Task: estimate the DFT-r2SCAN result for Pd₃In [P6₃/mmc, hexagonal].
Answer: excess of the states just below the Fermi level over those just above 60 % and density of states on the side that has fewer 0.30 per eV per atom